Calculated properties

VI3 in P42/m | r2SCAN+U+rVV10 | mass density 4.84 g/cm3 | energy relative to the most stable decomposition products 53 meV/atom; vs experiment: VI3 (phase not stated): density 5.14 g/cm³ (293 K, pycnometry)
calcium aluminum selenide (Ca₂Al₂Se₅) in P3̄m1 | HSE06+D3 | mass density 3.754 g/cm3 | ⟨dNN⟩ 2.526 Å | lattice parameter a 4.006 Å | c lattice constant 16.83 Å | mean distance between the calcium site and the 6 closest atoms 2.880 Å
a-Sn₀.₇Si₀.₃Ox | r2SCAN+rVV10 (remark: a learned potential made the glass) | ρ 5.28 g/cm3
ZnCN₂ in C2/m | DFT (r2SCAN) | mass density 4.120 g/cm3 | ⟨dNN⟩ 1.465 Å | mean Zn–neighbor distance (6 nearest neighbors) 2.175 Å
Hf2NbSi in P4/mmm | DFT (r2SCAN) | mass density 10.75 g/cm3 | ⟨dNN⟩ 2.877 Å | lattice parameter a 3.481 Å | c lattice constant 6.094 Å | mean distance between the silicon site and the 14 closest atoms 3.064 Å
thallium niobium oxide (TlNbO₄) in Pnc2 | DFT (r2SCAN) | mass density 7.775 g/cm3 | ⟨dNN⟩ 1.947 Å | lattice parameter a 5.358 Å | cell length b 4.930 Å | c lattice constant 5.842 Å | mean distance between the thallium site and the 6 closest atoms 2.257 Å
Sc3Zr2Si3 in P63/mcm | DFT (r2SCAN) | mass density 4.24 g/cm3 | energy relative to the most stable decomposition products 50 meV/atom | cohesive energy (E_coh) 5.48 eV/atom | Fermi-level density of states 0.84 per eV per atom
manganese iron fluoride (MnFeF₅) in Immm | r2SCAN+U | mass density 3.58 g/cm3 | energy relative to the most stable decomposition products 33 meV/atom
Co16Si7BP8 in P1 | DFT (r2SCAN) | mass density 6.53 g/cm3 | energy relative to the most stable decomposition products 36 meV/atom | cohesive energy (E_coh) 4.89 eV/atom | Fermi-level density of states 0.18 per eV per atom
amorphous In38Ga32Zn30 oxide | r2SCAN+rVV10 (remark: a learned potential made the glass) | ρ 6.082 g/cm3 | Young's modulus 104.243 GPa | cation coordination number (mean) 4.864 | bond length averaged over all bonds 2.033 Å | energy of formation -1.794 eV/atom
nickel scandium oxide (Ni₂ScO₄) in I4₁/a | DFT (r2SCAN) | mass density 5.64 g/cm3 | energy relative to the most stable decomposition products 68 meV/atom | cohesive energy (E_coh) 5.55 eV/atom
Pd₈Ge₂P in C2/m | DFT (r2SCAN) | mass density 10.44 g/cm3 | energy relative to the most stable decomposition products 19 meV/atom | cohesive energy (E_coh) 4.47 eV/atom | Fermi-level density of states 0.31 per eV per atom
LiScMg₆Ti₂C in P3m1 | DFT (r2SCAN) | mass density 2.33 g/cm3 | energy relative to the most stable decomposition products 47 meV/atom | cohesive energy (E_coh) 3.17 eV/atom | Fermi-level density of states 0.54 per eV per atom
Y2AuSn in Amm2 | r2SCAN+rVV10 | mass density 7.97 g/cm3 | energy relative to the most stable decomposition products 18 meV/atom | cohesive energy (E_coh) 4.91 eV/atom | Fermi-level density of states 0.35 per eV per atom
a-Ti₀.₅₂Si₀.₃La₀.₁₈O₁.₉₁ | r2SCAN+rVV10 (remark: a learned potential made the glass) | ρ 3.95 g/cm3
Sc₄MgC₂Se in P6̄m2 | DFT (r2SCAN) | mass density 3.52 g/cm3
HfTi₂Al₅ intermetallic in I4/mmm | DFT (r2SCAN) | mass density 5.17 g/cm3 | energy relative to the most stable decomposition products 15 meV/atom | cohesive energy (E_coh) 4.68 eV/atom | Fermi-level density of states 0.53 per eV per atom
Hf₃B₅Bi in P6̄m2 | DFT-PBEsol | mass density 11.62 g/cm3 | energy relative to the most stable decomposition products 27 meV/atom | Fermi-level density of states 0.15 per eV per atom
calcium lanthanum germanide (CaLaGe₃) in Cmcm | DFT (r2SCAN) | mass density 5.40 g/cm3
monoclinic Ba₂CuSi₂O₇ | DFT (r2SCAN) | mass density 4.67 g/cm3
CrCu₃ intermetallic in Pmmn | DFT-PBEsol (remark: not the ground state) | mass density 8.383 g/cm3 | ⟨dNN⟩ 2.529 Å | lattice parameter a 4.218 Å | cell length b 5.134 Å | c lattice constant 4.439 Å | mean distance between the copper site and the 12 closest atoms 2.570 Å
a-Si₀.₈₄Ti₀.₁₆Ox | r2SCAN+rVV10 (remark: a learned potential made the glass) | ρ 2.377 g/cm3 | Young's modulus 61.870 GPa | cation coordination number (mean) 4.035 | bond length averaged over all bonds 1.652 Å | energy of formation -3.011 eV/atom
Ag₇Au₁₁In₂ intermetallic in P4mm | DFT (r2SCAN) | mass density 14.73 g/cm3 | energy relative to the most stable decomposition products 13 meV/atom | cohesive energy (E_coh) 3.23 eV/atom | Fermi-level density of states 0.24 per eV per atom
a-Al₀.₅₃Sr₀.₃₇P₀.₁O₁.₄₂ | r2SCAN+rVV10 (remark: a learned potential made the glass) | ρ 3.522 g/cm3 | Young's modulus 77.934 GPa | cation coordination number (mean) 5.170 | bond length averaged over all bonds 2.169 Å | energy of formation -3.209 eV/atom
B2 ScRh in Pm3̄m | DFT (r2SCAN) | mass density 7.42 g/cm3 | energy relative to the most stable decomposition products -132 meV/atom | cohesive energy (E_coh) 5.81 eV/atom | Fermi-level density of states 0.272 per eV per atom
amorphous zirconium yttrium oxynitride (Y/(Zr+Y) = 0.19, N/(N+O) = 0.36) | r2SCAN+rVV10 (remark: a learned potential made the glass) | ρ 5.434 g/cm3 | Young's modulus 140.682 GPa | cation coordination number (mean) 5.974 | bond length averaged over all bonds 2.189 Å | energy of formation -2.930 eV/atom
zinc-blende GaN in F-43m | DFT (r2SCAN) | mass density 6.11 g/cm3 | energy relative to the most stable decomposition products 7 meV/atom | cohesive energy (E_coh) 4.46 eV/atom; vs experiment: density 6.095 g/cm³ (zincblende); GaN (P63mc): cohesive energy 206 kcal/mol (four-coordinate structure)
amorphous Ni64Si36 | DFT (r2SCAN) (remark: a learned potential made the glass; some cells are partly ordered) | ρ 7.15 g/cm3
Fe₄CoAl₅ intermetallic in P4/mmm | DFT (r2SCAN) | mass density 5.63 g/cm3 | energy relative to the most stable decomposition products 15 meV/atom | cohesive energy (E_coh) 4.42 eV/atom | Fermi-level density of states 0.22 per eV per atom
Cs₂Li₃WAs₃Se in Pc | DFT (r2SCAN) | mass density 4.65 g/cm3 | energy relative to the most stable decomposition products 32 meV/atom | cohesive energy (E_coh) 3.31 eV/atom
yttrium nickel tin selenide (Y₂NiSnSe₆) in Pmc2₁ | r2SCAN+rVV10 | mass density 5.39 g/cm3 | energy relative to the most stable decomposition products 123 meV/atom | cohesive energy (E_coh) 4.51 eV/atom
BaFe12O19 in P63mc | DFT (r2SCAN) | mass density 5.34 g/cm3 | energy relative to the most stable decomposition products 6 meV/atom | cohesive energy (E_coh) 5.29 eV/atom; vs experiment: BaFe12O19 (magnetoplumbite, P63/mmc): density 5.3 g/cm³ (298 K, theoretical (X-ray) density)